At the r2SCAN+rVV10 level, C$_{8}$H$_{10}$Br$_{2}$MnN$_{4}$O$_{2}$ [C2/c] shows a heat capacity at constant volume (50 K) of 84 J/(mol K), a heat capacity at constant volume (100 K) of 159 J/(mol K), a heat capacity at constant volume (200 K) of 246 J/(mol K), a heat capacity at constant volume (298 K) of 310 J/(mol K), a heat capacity at constant volume (600 K) of 451 J/(mol K) and a heat capacity at constant volume (1000 K) of 540 J/(mol K).